Simulation summary

AgSeF6 in Fm-3m by DFT (r2SCAN) (remark: metallic, and in good metals electrons carry most of the heat) => bulk-to-shear modulus ratio 3.89, longitudinal elastic wave velocity (vl) 4.36 km s⁻¹, transverse elastic wave velocity vt 1.91 km s⁻¹, average speed of sound 2.15 km s⁻¹, Debye characteristic temperature 245 K, minimum lattice thermal conductivity 0.67 W m-1 K-1
GaAl2 in Fddd by DFT (r2SCAN) => unscreened Drude plasma frequency ħω_p 11.18 eV, lowest unscreened intraband plasma energy over electric-field directions 10.75 eV, lowest plasmon energy 14.96 eV, −ε′/ε″ (633 nm) 2.5, solar absorptance αs (opaque) 9 %, daylight transmission at 10 nm thickness 7 %
K3CeF7 in Cm by r2SCAN shifted to the HSE06 gap => index of refraction at 589 nm along a principal axis tilted 15° from a 1.46, n (λ = 589 nm, E at 20° to c) 1.47, b-axis refractive index at 589 nm 1.48
CaV2O2F8 in C2/m by r2SCAN+rVV10 shifted to the HSE06 gap => long-wavelength limit of the optical refractive index n∞ 1.67, clamped-ion dielectric permittivity ε(∞) 2.77, refractive index at 589 nm 1.69, zero-frequency electronic birefringence Δn(0) 0.202, refractive-index anisotropy at 589 nm 0.215, Abbe coefficient 36
InAs/GaSb(001) heterojunction with an interfacial Cu interstitial, 1.33×10¹⁴ per cm² by hybrid DFT (HSE06) => segregation energy from bulk GaSb -0.14 eV, segregation energy from bulk InAs 0.00 eV, impurity energy difference (InAs bulk minus GaSb bulk) -0.14 eV
α-aluminium arsenate, at 300 K by DFT (r2SCAN) => upper cut-off frequency enclosing 50% of the integrated spectral thermal conductivity κ(ω) 55 1/cm, upper cut-off frequency enclosing 90% of the integrated spectral thermal conductivity κ(ω) 195 1/cm
YAlSi in P-6m2 by DFT (r2SCAN) => compression modulus 89 GPa
KBa2MnCl8 in P-1 by hybrid DFT (HSE06) => calculated bandgap energy 2.04 eV
LuCoIrGe2 in I-4m2, +0.75% biaxial strain in the (001) plane by DFT (r2SCAN) => mean density of states in a window of roughly ±0.2 eV centred on EF 0.379 states/eV per atom, strain energy 1.597 meV atom⁻¹, average in-plane stress (σxx + σyy)/2 (tensile > 0) 2.007 GPa
Mg(HSeO3)2 (magnesium hydrogen selenite) in P21/c by DFT (r2SCAN) => electron Fröhlich parameter αe 3.50, electron polaron binding energy 258 meV, electron effective mass including polaronic renormalisation 4.4 mₑ, dimensionless Fröhlich hole–phonon coupling constant 7.23, mean LO phonon frequency ωLO 70 meV
La3Bi5O12 in P1, element: O, temperature: 1200, vacancies: 2 by PET-MAD corrected by r2SCAN+U, by classical dynamics (remark: from a line fitted to a curved Arrhenius plot) => activation energy for O diffusion with 2% O vacancies from MD with a DFT-corrected potential 0.93 eV
orthorhombic dicalcium silicide by DFT (r2SCAN) => mean LO phonon frequency ωLO 31 meV
ScZr3C4 in P2/c by DFT (r2SCAN) => ε2^inter(3 eV) 8.3, ε2^inter(5 eV) 7.7
TiMo2TaSi4 in Pmm2 by DFT (r2SCAN) => ρ 7.350 g/cc, mean nearest-neighbour distance 2.553 Å, unit cell dimension a 3.016 Å, unit cell dimension b 7.666 Å, c-axis length 5.208 Å, average distance from the Mo site to its 6 nearest neighbors 2.530 Å
CuGaI2Br2 in P1 by r2SCAN+rVV10 => electron band mass 0.56 mₑ
Ba2Ta2TeO10 in Pbca by DFT (r2SCAN) => mean on-site force constant Φii of Ba 80 N/m, mean on-site force constant Φii of Ta 597 N/m, mean on-site force constant Φii of Te 747 N/m, mean on-site force constant Φii of O 233 N/m
MgCr2O6 in C2/m by r2SCAN+U shifted to the HSE06 gap => long-wavelength limit of the optical refractive index n∞ 2.15, clamped-ion dielectric permittivity ε(∞) 4.63, refractive index at 589 nm 2.28, zero-frequency electronic birefringence Δn(0) 0.163, refractive-index anisotropy at 589 nm 0.195, Abbe coefficient 9.6
CoBr2 in P-3m1 by r2SCAN+rVV10, Reuss's bound, as under hydrostatic pressure => compression modulus 22 GPa; vs expt.: bulk modulus 24.9 GPa
AgCuZnSnTe4 in I-4, copper-site magnesium, in the growth that favours it most by r2SCAN+rVV10 with HSE06 band edges => defect formation energy with EF halfway between the VBM and CBM 0.60 eV
chalcopyrite ZnSiSb2, silicon vacancy by r2SCAN+rVV10 with HSE06 band edges (remark: further charges may be stable) => ZPL of the conduction-band-to-defect transition (initial charge state -2) 0.64 eV, reorganisation energy λ for electron capture by a centre of charge -2 0.14 eV, mean phonon energy of the q → q − 1 electron-capture transition with q = -2 20 meV, lower limit on the Huang–Rhys factor for electron capture by a center of charge -2 7.0, classical barrier for nonradiative electron capture in the -2 charge state 0.46 eV, peak emission energy Eem for electron capture at charge -2 (if radiative) 0.50 eV
C16H8Cl2N6NiO4 in P-1 by r2SCAN+rVV10 => elastic stiffness constant C45 -5.9 GPa, elastic stiffness constant C46 -0.2 GPa, elastic stiffness constant C56 1.9 GPa
Zr2InC MAX phase in P63/mmc by DFT (r2SCAN) => volume 18.4 A^3/atom
C8H20F4O4Te in P21 by r2SCAN+rVV10 => Vzz(Te) -38.2 ×10²¹ V/m², Te quadrupolar asymmetry parameter ηQ 0.35
Pd2Cu2Au3 in C2/m by DFT (r2SCAN) => small-sphere absorption in water over the 400–700 nm range 21 μm²/μm³, small-sphere absorption in water over the 700–1350 nm range 5.1 μm²/μm³
NbCo3 in R-3m by DFT (r2SCAN) => mean density of states in a window of roughly ±0.4 eV centred on EF 0.897 states/eV per atom
NaSr2DyF8 in I-4m2 by DFT (r2SCAN) (remark: 4f levels left out) => calculated bandgap energy 7.53 eV
ordered BeSn0.5Ge0.5P2 in I-42m, temperature: 300 by Boltzmann equation in PET-MAD, on a structure that the potential relaxed and DFT didn't => off-diagonal share of the lattice thermal conductivity at room temperature in an MLIP-based BTE calculation 0.22 %, τ_4ph⁻¹/τ_tot⁻¹ for heat-carrying phonons at room temperature (machine-learned potential, Boltzmann equation) 5.7 %, phonon mean free path at 50% cumulative lattice thermal conductivity at room temperature (BTE, machine-learning potential) 277.4 nm, a-axis lattice thermal conductivity at room temperature (BTE, machine-learned potential) 46.99 W m-1 K-1, lattice contribution to the thermal conductivity along b at room temperature (Boltzmann transport, ML interatomic potential) 46.99 W m-1 K-1, c-axis κ_lat at room temperature from Boltzmann transport with a machine-learned force field 27.12 W m-1 K-1
tetragonal ZnGeAs2 (110) with a tetragonal InGaAs2 (112) [zincblende (110)] overlayer, fit 2 by r2SCAN+rVV10 => work of separation (WoS) 1.55 J/m2, closest approach of atoms across the junction 2.41 Å, potential energy step across the interfacial dipole layer -0.17 eV
NbAu3Zn2 in P4/mmm by DFT (PBEsol) => formation energy per atom -0.21 eV atom⁻¹
Zn3BeTe4 in I-42m, tellurium interstitial by hybrid DFT (HSE06) => E(+/0) - E_VBM 0.34 eV, E_CBM - E(+/0) 2.45 eV, E(0/2-) - E_VBM 2.39 eV, E_CBM - E(0/2-) 0.40 eV
amorphous aluminum barium silicon strontium oxynitride (Ba/(Al+Ba+Si+Sr) = 0.25, Si/(Al+Ba+Si+Sr) = 0.16, Sr/(Al+Ba+Si+Sr) = 0.05, N/(N+O) = 0.12) by r2SCAN+rVV10 (remark: a learned potential made the glass; this method failed its lab check; its conductivities tend to be low) => Allen-Feldman thermal conductivity at 600 K 0.822 W m-1 K-1
Ca2Au2Ga3Al in Cm by rVV10 => mean density of states in a window of roughly ±0.2 eV centred on EF 0.312 states/eV per atom